Computed values

With PBEsol, we obtain for K₄LiF₅ (space group R3̄m, no. 166) a unit cell volume (hexagonal axes, 30 atoms) of 493.1 Å³ and a volume per atom of 16.44 Å³.
With SevenNet-l3i5 (machine-learned potential), we obtain for InAl6P7 (space group R3m) a unit cell volume (hexagonal axes, Z = 3) of 902.7 Å³ and a volume per atom of 21.49 Å³.
With PET-OMat-S+D3(BJ) (machine-learned potential), we obtain for SrCaAsI (space group Pmm2) a unit cell volume (4 atoms) of 173.7 Å³.
Calculations on Mg₂Pb₃S₃Se₂ (space group R3̄m, no. 166) with TM yield a unit cell volume (hexagonal axes) of 709.2 Å³ and a number of atoms in the cell of 30.
Calculations on Co₄Ni₃Cu (space group P2/m, no. 10) with EAM (force field) yield a unit cell volume of 89.03 Å³, a number of formula units Z of 1 and a volume per atom of 11.13 Å³.
With PET-MAD-S 1.6 (machine-learned potential), we obtain for fluorite CdF2 (space group Fm-3m) a unit cell volume of 155.9 Å³, a number of formula units Z of 4 and a volume per atom of 13.00 Å³.
With LDA, we obtain for HfSi₅C₆ (space group R3, no. 146) a unit cell volume (hexagonal axes, Z = 3) of 392.9 Å³.
Calculations on NbAu₄ (space group R3̄m, no. 166) with r2SCAN yield a unit cell volume (hexagonal axes, 15 atoms) of 264.2 Å³.
Calculations on RbAgZrS₃ (space group P2₁/m, no. 11) with r2SCAN yield a unit cell volume (12 atoms) of 299.0 Å³.
Calculations on Sc₄PdCu₂In (space group R3̄m, no. 166) with r2SCAN yield a unit cell volume (hexagonal axes) of 446.6 Å³ and a number of formula units Z of 3.
With PBEsol, we obtain for NbCu₂ (space group I4/mmm, no. 139) a unit cell volume (6 atoms) of 80.58 Å³.
With PET-OMat-S (machine-learned potential), we obtain for Rb₂PbSnCl₆ (space group P4/m, no. 83) a unit cell volume (Z = 1) of 345.6 Å³ and a volume per atom of 34.56 Å³.
With PBEsol, we obtain for 2H-GaAgO₂ a unit cell volume (Z = 2) of 96.73 Å³.
Calculations on MoAgNi₂ (space group I4/mmm, no. 139) with PBEsol yield a unit cell volume (Z = 2) of 104.0 Å³.
Calculations on CsCl-type AlCo with LDA yield a unit cell volume of 21.95 Å³, a number of atoms in the cell of 2 and a volume per atom of 10.97 Å³.
Calculations on BaZn₂V₂O₈ (space group P3̄m1, no. 164) with PBE+U yield a unit cell volume of 236.1 Å³ and a number of atoms in the cell of 13.